monoclinic Li2ZrO3 (C2/c) by GGA-PBE → unit cell volume 250.4 Å³, number of formula units Z 4, volume per atom 10.43 Å³
AuRhMg2Sb2 (I-42d) by r2SCAN+rVV10 → unit cell volume (24 atoms) 502.3 Å³, volume per atom 20.93 Å³